Calculated properties

formula	space group	theory	result
NaAg2CrBr6	R3	r2SCAN+U+rVV10	Na-site Vzz 0.017 ×10²¹ V/m²; EFG asymmetry (Na) 0.00; magnitude of the Na quadrupole coupling constant 0.042 MHz; highest NQR transition frequency for Na 0.021 MHz; Cr-site Vzz 0.049 ×10²¹ V/m²; EFG asymmetry (Cr) 0.00
Ba2Ag2Ga	C2/m	r2SCAN	Ga-site Vzz 2.93 ×10²¹ V/m²; EFG asymmetry (Ga) 0.91; magnitude of the Ga quadrupole coupling constant 12.1 MHz; highest NQR transition frequency for Ga 6.86 MHz
Ti₄MoRh₃	I4/mmm, #139	r2SCAN	Ti-site Vzz 0.30 ×10²¹ V/m²; EFG asymmetry (Ti) 0.40; magnitude of the Ti quadrupole coupling constant 1.77 MHz; highest NQR transition frequency for Ti 0.372 MHz; Mo-site Vzz 0.86 ×10²¹ V/m²; EFG asymmetry (Mo) 0.00
CaRhIrSi₂	I-4m2, #119	r2SCAN	Ca-site Vzz -2.11 ×10²¹ V/m²; EFG asymmetry (Ca) 0.00; magnitude of the Ca quadrupole coupling constant 2.08 MHz; highest NQR transition frequency for Ca 0.447 MHz
WCrB₂	I4₁md, #109	r2SCAN	W-site Vzz -5.41 ×10²¹ V/m²; EFG asymmetry (W) 0.43; Cr-site Vzz 1.06 ×10²¹ V/m²; EFG asymmetry (Cr) 0.15; magnitude of the Cr quadrupole coupling constant 3.85 MHz; highest NQR transition frequency for Cr 1.93 MHz
Li₄CoIrO₆	C2, #5	r2SCAN+U	Co-site Vzz -2.56 ×10²¹ V/m²; EFG asymmetry (Co) 0.75; magnitude of the Co quadrupole coupling constant 26.0 MHz; highest NQR transition frequency for Co 5.23 MHz
Nb₂AlB₆	P6/mmm, #191	r2SCAN	Nb-site Vzz 4.03 ×10²¹ V/m²; EFG asymmetry (Nb) 0.00; magnitude of the Nb quadrupole coupling constant 31.2 MHz; highest NQR transition frequency for Nb 5.20 MHz; Al-site Vzz 0.80 ×10²¹ V/m²; EFG asymmetry (Al) 0.00
TlCu₂TcCl₈	P-1, #2	r2SCAN+U+rVV10	Tl-site Vzz -12.2 ×10²¹ V/m²; EFG asymmetry (Tl) 0.20; Cu-site Vzz -6.32 ×10²¹ V/m²; EFG asymmetry (Cu) 0.38; magnitude of the Cu quadrupole coupling constant 33.6 MHz; highest NQR transition frequency for Cu 17.2 MHz
FeIr₃Al₂	P4/mmm, #123	r2SCAN	Fe-site Vzz -0.75 ×10²¹ V/m²; EFG asymmetry (Fe) 0.00; Al-site Vzz -0.20 ×10²¹ V/m²; EFG asymmetry (Al) 0.00; magnitude of the Al quadrupole coupling constant 0.700 MHz; highest NQR transition frequency for Al 0.210 MHz
Hf3NiPdAuAl3	P-6	r2SCAN	Hf-site Vzz -8.71 ×10²¹ V/m²; magnitude of the Hf quadrupole coupling constant 710 MHz; highest NQR transition frequency for Hf 147 MHz; Ni-site Vzz 0.34 ×10²¹ V/m²; EFG asymmetry (Ni) 0.00
Ce₄Sn₃Si	Pm, #6	r2SCAN	Si-site Vzz -3.68 ×10²¹ V/m²; EFG asymmetry (Si) 0.12
PbGdAgSe₃	P2₁/m, #11	r2SCAN+rVV10	Ag-site Vzz 4.09 ×10²¹ V/m²; EFG asymmetry (Ag) 0.99; Pb-site Vzz 9.27 ×10²¹ V/m²; EFG asymmetry (Pb) 0.58; Gd-site Vzz -2.97 ×10²¹ V/m²; EFG asymmetry (Gd) 0.85
Hf₃Rh₂IrGa₃	P-62m, #189	r2SCAN	Rh-site Vzz 16.5 ×10²¹ V/m²; EFG asymmetry (Rh) 0.00
Hf₂Ni₃	I4/mmm, #139	r2SCAN	Hf-site Vzz 7.01 ×10²¹ V/m²; EFG asymmetry (Hf) 0.00; magnitude of the Hf quadrupole coupling constant 571 MHz; highest NQR transition frequency for Hf 122 MHz
La₈NiRh₂C	P2/m, #10	r2SCAN	C-site Vzz 0.37 ×10²¹ V/m²; EFG asymmetry (C) 0.41
ZrAu₆In	C2/m, #12	r2SCAN	Zr-site Vzz -3.22 ×10²¹ V/m²; EFG asymmetry (Zr) 0.53; magnitude of the Zr quadrupole coupling constant 13.7 MHz; highest NQR transition frequency for Zr 3.91 MHz; In-site Vzz 6.31 ×10²¹ V/m²; EFG asymmetry (In) 0.06